Computed values

Q: What does r2SCAN give for In₂SnY (space group I4̄m2, tetragonal)?
A: The electronic density of states N(EF) with SO coupling is 0.44 per eV per atom.

Q: What does r2SCAN give for Ba₂NiPd₃Sb₄ (space group P4̄m2, tetragonal)?
A: The electronic density of states N(EF) with SO coupling is 0.54 per eV per atom.